Calculated properties

When orthorhombic Ag₂Cs₂HfSe₄ (C222) is calculated with DFT-LDA, the mean electron effective mass is 0.29 m_e.
When tetragonal AuInTe₂ (I4̄2m) is calculated with r2SCAN+rVV10, the mean electron effective mass is 0.30 m_e.